DFT results

formula, space group, method, remark, result
C22H44N2O4, P-1, r2SCAN+rVV10, -, elastic modulus c11 30.2 GPa; elastic modulus c12 7.4 GPa; elastic modulus c13 5.2 GPa; elastic modulus c22 29.9 GPa; elastic modulus c23 22.5 GPa; elastic modulus c33 26.6 GPa
Hf2AsTe2, R-3m, r2SCAN+rVV10, -, elastic modulus c11 125 GPa; elastic modulus c12 31.4 GPa; elastic modulus c13 16.5 GPa; elastic modulus c33 50.6 GPa; elastic modulus c44 17.5 GPa; elastic modulus c14 -6.6 GPa
VAg5S4Cl2, Amm2, r²SCAN, -, elastic modulus c44 13.9 GPa; elastic modulus c55 6.9 GPa; elastic modulus c66 3.0 GPa
LuRu3O9, P21/m, r²SCAN, -, elastic modulus c44 63.3 GPa; elastic modulus c55 148 GPa; elastic modulus c66 78.5 GPa; elastic modulus c15 -1.5 GPa; elastic modulus c25 1.4 GPa; elastic modulus c35 13.8 GPa
YPd4Al, Cmmm, r²SCAN, -, elastic modulus c11 212 GPa; elastic modulus c12 102 GPa; elastic modulus c13 101 GPa; elastic modulus c22 223 GPa; elastic modulus c23 99.5 GPa; elastic modulus c33 252 GPa
LaCaAsS, R3m, r2SCAN+rVV10 and r2SCAN, -, elastic modulus c11 116 GPa; elastic modulus c12 34.9 GPa; elastic modulus c13 40.1 GPa; elastic modulus c33 95.3 GPa; elastic modulus c44 45.6 GPa; elastic modulus c14 9.0 GPa
black P, Cmce, r2SCAN+rVV10, -, elastic modulus c44 3.0 GPa; elastic modulus c55 62.8 GPa; elastic modulus c66 16.1 GPa
GaZnCuSe3, Cm, r²SCAN, -, elastic modulus c11 124 GPa; elastic modulus c12 35.8 GPa; elastic modulus c13 43.3 GPa; elastic modulus c22 114 GPa; elastic modulus c23 50.9 GPa; elastic modulus c33 109 GPa
Mg5P8, C2/m, r²SCAN, -, elastic modulus c44 43.9 GPa; elastic modulus c55 46.9 GPa; elastic modulus c66 45.3 GPa; elastic modulus c15 0.3 GPa; elastic modulus c25 2.6 GPa; elastic modulus c35 0.1 GPa
Cr2WV3, P4/mmm, r²SCAN, -, elastic modulus c11 313 GPa; elastic modulus c12 71.0 GPa; elastic modulus c13 94.7 GPa; elastic modulus c33 304 GPa; elastic modulus c44 47.9 GPa; elastic modulus c66 52.2 GPa
InTaO4, C2/m, r²SCAN, -, elastic modulus c44 26.8 GPa; elastic modulus c55 33.3 GPa; elastic modulus c66 46.4 GPa; elastic modulus c15 -1.7 GPa; elastic modulus c25 -1.8 GPa; elastic modulus c35 10.5 GPa
Na2SiO2(OH)2·4H2O, P-1, r2SCAN+rVV10, -, elastic modulus c24 1.6 GPa; elastic modulus c25 2.4 GPa; elastic modulus c26 -6.3 GPa; elastic modulus c34 -0.9 GPa; elastic modulus c35 0.0 GPa; elastic modulus c36 -2.6 GPa
Rh2MnTi3, P4/mmm, r²SCAN, -, elastic modulus c11 291 GPa; elastic modulus c12 160 GPa; elastic modulus c13 154 GPa; elastic modulus c33 325 GPa; elastic modulus c44 71.7 GPa; elastic modulus c66 75.5 GPa
IrMn5, Cmmm, r²SCAN, -, elastic modulus c44 100 GPa; elastic modulus c55 104 GPa; elastic modulus c66 125 GPa
PtBa8O2, C2/m, r2SCAN+rVV10, -, elastic modulus c46 0.0 GPa
SrAgCrSe3, P21/m, r²SCAN, -, elastic modulus c46 -2.9 GPa
BaAsSe2F, P-1, r2SCAN+rVV10, -, elastic modulus c11 67.5 GPa; elastic modulus c12 10.5 GPa; elastic modulus c13 16.4 GPa; elastic modulus c22 51.3 GPa; elastic modulus c23 17.0 GPa; elastic modulus c33 32.8 GPa
ScMn6Al6, Imm2, r²SCAN, -, elastic modulus c11 250 GPa; elastic modulus c12 23.3 GPa; elastic modulus c13 26.2 GPa; elastic modulus c22 209 GPa; elastic modulus c23 43.0 GPa; elastic modulus c33 182 GPa
IrSc6P2, P-62m, r²SCAN, -, elastic modulus c11 149 GPa; elastic modulus c12 80.7 GPa; elastic modulus c13 70.1 GPa; elastic modulus c33 138 GPa; elastic modulus c44 65.7 GPa
RbEuSe2O8, C2/m, r²SCAN, -, elastic modulus c44 12.8 GPa; elastic modulus c55 10.9 GPa; elastic modulus c66 8.3 GPa; elastic modulus c15 -4.5 GPa; elastic modulus c25 -6.5 GPa; elastic modulus c35 -4.6 GPa
ordered K2.5Li0.5As, P6_3/mmc, r2SCAN+rVV10, elastically unstable, elastic modulus c11 31.7 GPa; elastic modulus c12 15.0 GPa; elastic modulus c13 3.2 GPa; elastic modulus c33 41.9 GPa; elastic modulus c44 -0.8 GPa
C18H20Cd2N10O12, P-1, r2SCAN+rVV10, -, elastic modulus c44 9.3 GPa; elastic modulus c55 19.1 GPa; elastic modulus c66 17.3 GPa; elastic modulus c14 -0.1 GPa; elastic modulus c15 -16.3 GPa; elastic modulus c16 12.4 GPa
Fe2Se3O12, R-3, r2SCAN+U, -, elastic modulus c11 85.3 GPa; elastic modulus c12 19.2 GPa; elastic modulus c13 34.3 GPa; elastic modulus c33 73.3 GPa; elastic modulus c44 32.9 GPa; elastic modulus c14 -4.9 GPa
Zn3MgSc, Cmcm, r²SCAN, -, elastic modulus c44 57.7 GPa; elastic modulus c55 43.2 GPa; elastic modulus c66 31.5 GPa